Calculated properties

Na4Bi3InTe8 (sodium bismuth indium telluride) (R-3m, No. 166) / r2SCAN+rVV10 / volume of the conventional unit cell (hexagonal axes): 1519 Å³ / number of atoms in the cell: 48
Sc6RuTe2 (scandium ruthenium telluride) (P-62m, No. 189) / DFT (r2SCAN) / unit cell volume: 198.7 Å³ / number of atoms in the cell: 9
BaNiN (barium nickel nitride) (P4_2/mmc, No. 131) / DFT (PBEsol) / conventional cell volume: 107.6 Å³ / number of formula units Z: 2
ZnAl2P2I2 (R3m) / DFT (LDA) / unit cell volume (hexagonal axes, Z = 6): 1069 Å³
Sc2GaN3 (scandium gallium nitride) (Immm, No. 71) / WC / unit cell volume (Z = 2): 129.1 Å³ / volume per atom: 10.76 Å³
Rh5CoAl4 intermetallic (P4/mmm, No. 123) / DFT (PBEsol) / cell volume V: 129.9 Å³ / number of atoms in the cell: 10
Ba3SrHg2Bi4 (Cm) / MACE-MPA-0 (machine-learned potential) / unit cell volume: 804.6 Å³ / number of atoms in the cell: 20
Sc2SeTe2 (R3m, No. 160) / r2SCAN+rVV10 / unit cell volume (hexagonal axes, Z = 6): 838.6 Å³
Pb2HgO2I2 (C2/m, No. 12) / r2SCAN+rVV10 / unit cell volume (14 atoms): 358.5 Å³ / volume per atom: 25.61 Å³
CdGePAs (Pc, No. 7) / DFT (PBEsol) / volume of the conventional unit cell (16 atoms): 376.1 Å³
Cd2Zn2TeSe3 (C2) / r2SCAN+rVV10 / conventional cell volume: 426.4 Å³ / number of formula units Z: 2 / volume per atom: 26.65 Å³
CdTiTeO6 (P-31m, No. 162) / DFT (r2SCAN) / volume of the unit cell: 231.9 Å³ / number of atoms in the cell: 18
HfZrN2 (hafnium zirconium nitride) (P-6m2, No. 187) / PW91 / volume of the conventional unit cell: 47.72 Å³ / number of formula units Z: 1
Ag2MnInO4 (silver manganese indium oxide) (C2/m, No. 12) / MACE-MPA-0 (machine-learned potential) / cell volume (Z = 2): 229.8 Å³
beta-MoO3 (P21/c) / PBE+rVV10L+U / cell volume (16 atoms): 213.5 Å³
CoPd2ZrO6 (cobalt palladium zirconium oxide) (Imma, No. 74) / r2SCAN+U / volume of the unit cell: 474.0 Å³ / number of formula units Z: 4
PrEuTiO4 (praseodymium europium titanium oxide) (Pc, No. 7) / r2SCAN+U / volume of the conventional unit cell: 388.4 Å³ / number of formula units Z: 4 / volume per atom: 13.87 Å³
Sn3Si2 (tin silicide) (R-3m, No. 166) / DFT (LDA) / cell volume V (hexagonal axes): 815.4 Å³ / number of formula units Z: 6
Mn3Al2Si3O12 (Ia-3d, No. 230) / r2SCAN+U / unit-cell volume: 1570 Å³ / number of atoms in the cell: 160
BaPb4(PO4)3(OH) (P63) / DFT (r2SCAN) / unit cell volume (44 atoms): 651.6 Å³
chalcopyrite AgAlSe2 (I-42d, No. 122) / optB88-vdW / unit cell volume: 401.3 Å³ / number of atoms in the cell: 16 / volume per atom: 25.08 Å³
TlNiOs2O8 (thallium nickel osmium oxide) (P-3, No. 147) / r2SCAN+U / unit cell volume: 186.1 Å³ / number of atoms in the cell: 12
PtCd3Ag intermetallic (Cm, No. 8) / PET-OMat-S (machine-learned potential) / unit cell volume (10 atoms): 190.8 Å³
LaO2 (C2/m) / PET-OMat-S (machine-learned potential) / unit-cell volume: 188.3 Å³ / number of atoms in the cell: 12